Calculated properties

Task: estimate the EAM (force field) result for Al3Ti (space group P4/mmm).
Answer: volume of the conventional unit cell 68.11 Å³ and number of atoms in the cell 4

Q: What does AM05 give for Ag2AuSn (space group P-6m2)?
A: The volume of the conventional unit cell is 75.98 Å³ and the number of formula units Z is 1.

Task: estimate the r2SCANh result for Be24GeTe32Zn7 (space group P-43m).
Answer: volume of the conventional unit cell (Z = 1) 1551 Å³

Task: estimate the DFT-PBEsol result for HfSi4Ti3 (space group Pm).
Answer: volume of the conventional unit cell (8 atoms) 120.8 Å³ and volume per atom 15.10 Å³